1. FeNb2O6 (C2/m): LDA+U (remark: other calculations of this phase find no net moment) total magnetization 4.00 μB per formula unit
2. monoclinic Al1 Se4 V1 (P2/m): LDA total magnetization 0.00 μB per formula unit
3. cubic H3 Li1 Pd1 (Pm-3m): PBEsol total magnetization 0.00 μB per formula unit
4. cubic C1 Co2 Ta4 (Fd-3m): PBE total magnetization 1.79 μB per formula unit
5. ε-FeSi (P213): r2SCAN (remark: the magnetic order is undecided) total magnetization 1.0 μB per formula unit
6. tetragonal Al2 Co1 Hf2 Ir2 Ni1 (P-4m2): r2SCAN total magnetization 0.00 μB per formula unit
7. tetragonal Al1 Pt4 Si1 (P4/mmm): r2SCAN total magnetization 0.00 μB per formula unit
8. tetragonal Hf1 O4 Ra2 (I4/mmm): HSE06 total magnetization 0.00 μB per formula unit
9. trigonal Al2 Ir1 Si1 (P-3m1): r2SCAN total magnetization 0.00 μB per formula unit
10. triclinic Cs6 Pd5 Se12 (P-1): r2SCAN+rVV10 total magnetization 0.00 μB per formula unit
11. triclinic Cr1 O25 Si11 (P1): r2SCAN total magnetization 0.00 μB per formula unit
12. triclinic Ag2 Br6 Cs1 Pu1 (P-1): r2SCAN+U total magnetization 5.0 μB per formula unit
13. rhombohedral barium cyanate (R-3c): r2SCAN total magnetization 0.00 μB per formula unit
14. tetragonal Hf1 Sb2 Sc1 Ti2 (I4mm): r2SCAN total magnetization 0.00 μB per formula unit
15. Ca2RhSi2 (C2/m): r2SCAN total magnetization 0.00 μB per formula unit
16. orthorhombic Co2 Mg2 Ni1 O5 (Immm): r2SCAN+U total magnetization 0.00 μB per formula unit
17. tetragonal P1 Pt3 Sr1 (I4mm): r2SCAN total magnetization 0.00 μB per formula unit
18. hexagonal Bi2 Mn1 Zr6 (P-62m): PBEsol (remark: other calculations of this phase find no net moment) total magnetization 1.03 μB per formula unit
19. rhombohedral Ag1 Te2 Y1 (R-3m): r2SCAN total magnetization 0.00 μB per formula unit
20. monoclinic In2 Li5 S6 Sb1 Te2 (P2): r2SCAN+rVV10 total magnetization 0.00 μB per formula unit
21. rhombohedral Bi2 O4 Pb1 (R-3m): HSE06+D3 total magnetization 0.00 μB per formula unit
22. rhombohedral In1 Sc1 Se4 Sn1 (R3m): vdW-DF3-opt2 total magnetization 0.00 μB per formula unit
23. L12 Pd3Fe (Pm-3m): RPBE total magnetization 4.30 μB per formula unit
24. tetragonal Au1 Fe6 Pt1 (P4/mmm): optB88-vdW (remark: another spin order may be lower) total magnetization 15.84 μB per formula unit